Calculated properties

Within r2SCAN+rVV10, orthorhombic Rb2Cu2ZrSe4 (C222, #21) is found to have a magnetic moment of 0.0 μB per atom.
Within r2SCAN+rVV10 with independent particles and HSE06's gap, where absorption reaches 1 per μm, orthorhombic KCu2VS4 (Ama2, #40) (remark: by direct transitions alone, 0.10 eV above the indirect gap) is found to have a photon energy at α = 1 × 10⁴ cm⁻¹ of 2.19 eV.